First-principles data

We ran r²SCAN on a NbB2 contact on diamond(111) and found that its specific interface energy γi is 2.96 J m-2. When a VRh contact on 6H-SiC(0001) is calculated with r²SCAN, the specific interface energy γi is 0.92 J m-2. We ran r²SCAN on Ni2In on diamond(111) and found that its specific interface energy γi is 3.31 J m-2. When a WB2 contact on O-terminated diamond(100) is calculated with r²SCAN, the specific interface energy γi is -0.80 J m-2. We ran r²SCAN on a MoNi3 contact on InGaAs2(001) and found that its specific interface energy γi is 0.88 J m-2. When a Ho contact on ZnS(110) is calculated with r²SCAN, the specific interface energy γi is -4.70 J m-2. When a NbIr contact on Ge(110) is calculated with r²SCAN, the specific interface energy γi is 0.89 J m-2. We ran r²SCAN on a Sn contact on Ge(111) and found that its specific interface energy γi is 0.35 J m-2. We ran r²SCAN on a RuAl contact on Ge(111) and found that its specific interface energy γi is 1.00 J m-2. We ran r²SCAN on an YSi contact on GaP(110) and found that its specific interface energy γi is -0.71 J m-2. We ran r²SCAN on the interface between copper and iridium and found that its excess energy per unit interface area is 0.650 J m-2 and its ideal work of separation is 3.44 J m-2. We ran r²SCAN on a Nb5Si3 contact on AlN(0001) and found that its specific interface energy γi is 2.72 J m-2. We ran r²SCAN on a Pt2Ge contact on InP(110) and found that its specific interface energy γi is 0.34 J m-2. When a Ti5Si3 contact on Si(100), with Li segregation is calculated with r²SCAN, the specific interface energy γi is 0.84 J m-2. When a ScGe contact on CdSe(10-10) is calculated with r²SCAN, the specific interface energy γi is -1.47 J m-2. We ran r²SCAN on a ScZn contact on ZnO(000-1) and found that its specific interface energy γi is -3.49 J m-2.